First-principles data

Within r²SCAN, Al3B5As8 [Cm] is found to have a volume of the conventional unit cell (Z = 2) of 556.3 Å³ and a volume per atom of 17.38 Å³.
Within r²SCAN, tetragonal Be2SSe [I-42d, #122] is found to have a conventional cell volume of 252.7 Å³ and a number of formula units Z of 4.
Within LDA, cubic RuCoGa2 [Fm-3m, #225] is found to have a volume of the unit cell of 194.2 Å³, a number of formula units Z of 4 and a volume per atom of 12.14 Å³.
Within SevenNet-l3i5 (machine-learned potential), tetragonal Hf4Pd5In [P4/mmm, #123] is found to have a conventional cell volume (10 atoms) of 186.3 Å³ and a volume per atom of 18.63 Å³.
Within PET-MAD-S 1.6 (machine-learned potential), tetragonal Ba4SbTe2I [I4/mmm, #139] is found to have a unit cell volume (16 atoms) of 710.2 Å³.
rhombohedral In5P3As2 [R3m, #160] was studied in PBEsol, where its unit cell volume (hexagonal axes) equals 795.2 Å³ and its number of formula units Z equals 3.
Within r²SCAN, tetragonal Pd5Pb2 [P4/mmm, #123] is found to have a volume of the conventional unit cell of 128.2 Å³ and a number of formula units Z of 1.
Within r²SCAN, ScAlN2 [P4/nmm] is found to have a unit-cell volume of 80.13 Å³ and a number of formula units Z of 2.
Within PBEsol, rhombohedral Ga6AlN3As4 [R3m, #160] is found to have a unit cell volume (hexagonal axes, Z = 3) of 665.6 Å³ and a volume per atom of 15.85 Å³.
Within r²SCAN, cubic perovskite KZnF3 is found to have a cell volume V of 66.25 Å³ and a number of formula units Z of 1.
Within r2SCAN+D3(BJ), cubic Ag [Im-3m, #229] is found to have a unit cell volume of 34.19 Å³ and a number of atoms in the cell of 2.
Within PET-OMAD-S (machine-learned potential), orthorhombic W4NbC5 [Amm2, #38] is found to have a volume of the conventional unit cell (20 atoms) of 209.8 Å³.
trigonal Pr2O2S [P-3m1, #164] was studied in r²SCAN, where its volume of the unit cell (5 atoms) equals 96.20 Å³.
Within r2SCAN+rVV10, tetragonal BaZnSb2 [I4/mmm, #139] is found to have a cell volume (16 atoms) of 475.7 Å³.
Within r2SCAN+SOC, Pt7Li [Fm-3m] is found to have a volume of the conventional unit cell (32 atoms) of 473.6 Å³.
Within r²SCAN, Tm7ScTa8C16 [P-1] is found to have a unit-cell volume of 403.2 Å³ and a number of formula units Z of 1.
Within r²SCAN, tetragonal Sc2Au3 [I4/mmm, #139] is found to have a conventional cell volume of 187.8 Å³ and a number of formula units Z of 2.
trigonal TaSnS3Te [P3m1, #156] was studied in SCAN+rVV10, where its unit-cell volume equals 135.3 Å³, its number of formula units Z equals 1 and its volume per atom equals 22.56 Å³.
orthorhombic YbGaO3 [Pnma, #62] was studied in MACE-MPA-0 (machine-learned potential), where its conventional cell volume (Z = 4) equals 226.0 Å³.
Within r²SCAN, NiAs-type MgO [P63/mmc, #194] is found to have a unit cell volume (Z = 2) of 38.09 Å³.
CsLi2In2Sn2 [R-3m] was studied in r²SCAN, where its conventional cell volume (hexagonal axes, Z = 3) equals 625.4 Å³.
monoclinic Mo2P3 [C2/m, #12] was studied in PET-OMat-S (machine-learned potential), where its unit cell volume equals 314.2 Å³ and its number of atoms in the cell equals 20.
Within PET-OMat-S (machine-learned potential), trigonal Ga5BAs6 [P3m1, #156] is found to have a unit cell volume (Z = 1) of 265.5 Å³.
tetragonal CuGeSe2 [P4mm, #99] was studied in rVV10, where its unit cell volume equals 93.00 Å³, its number of formula units Z equals 1 and its volume per atom equals 23.25 Å³.